Calculations on BaCa3Zn2 (P4mm, no. 99) with DFT (r2SCAN) yield a Ba 5p electron count per atom (filled states) of 6.0, a centre of gravity of the occupied Ba 5p states with respect to the Fermi energy of -14.20 eV, a Zn 3d electron count per atom (filled states) of 10 and a centre of gravity of the occupied Zn 3d states with respect to the Fermi energy of -7.09 eV.

With hybrid DFT (HSE06), we obtain for Zr_i in ZrSi2O6 (C2/c, no. 15) a trap level E_t − E_v (4+/3+) of 2.74 eV, a trap depth E_c − E_t (4+/3+) of 4.04 eV, a trap level E_t − E_v (3+/2+) of 3.90 eV, a trap depth E_c − E_t (3+/2+) of 2.88 eV, a trap level E_t − E_v (2+/1+) of 4.81 eV and a trap depth E_c − E_t (2+/1+) of 1.98 eV.

Calculations on Mg3MoO6 (R3, no. 146) with DFT (r2SCAN) yield a mean onsite force constant of the magnesium atoms of 166 N/m, a mean onsite force constant of the molybdenum atoms of 607 N/m and a mean onsite force constant of the oxygen atoms of 224 N/m.

With DFT (r2SCAN), we obtain for Cu2Al2TeSe3 (C2, no. 5) (calculated at 600 K) a lattice thermal conductivity (κ_l) along [100] of 2.7 W/(m K), a κ_L along b of 2.5 W/(m K) and a lattice thermal conductivity κ_l in the c direction of 2.6 W/(m K).